* VCrReMn in #129: DFT-r2SCAN cell volume 107.4 Å³, number of formula units Z 2, volume per atom 13.43 Å³
* MgNiGe3As4 in P21: r2SCAN+rVV10 unit cell volume 354.6 Å³, number of atoms in the cell 18
* Ga2P3H3 in #9: DFT-r2SCAN cell volume V 530.9 Å³, number of atoms in the cell 32
* CaNi2Sn2 in P4/nmm: DFT-r2SCAN conventional cell volume (10 atoms) 196.9 Å³
* Ge2STe in #123: DFT-PBE unit cell volume (4 atoms) 95.82 Å³
* LiZn4PBi2 in P4/mmm: DFT-PBEsol cell volume 212.0 Å³, number of formula units Z 1
* CuFePt2F12 in #2: PET-OMat-S (machine-learned potential) volume of the unit cell 216.4 Å³, number of atoms in the cell 16
* NbV2Mo in #123: PET-OMAD-S (machine-learned potential) volume of the unit cell (4 atoms) 58.49 Å³
* Ta5W3 in #155: DFT-r2SCAN volume of the unit cell (hexagonal axes, 24 atoms) 422.1 Å³, volume per atom 17.59 Å³
* Au9InSn2 in #3: DFT-r2SCAN cell volume (12 atoms) 226.8 Å³
* SrBiFeTiO6 in #146: DFT-HSE06 (remark: not the ground state) conventional cell volume (hexagonal axes, 30 atoms) 370.4 Å³
* AgRhGeS4 in Imma: DFT-PBEsol cell volume V (Z = 4) 513.2 Å³, volume per atom 18.33 Å³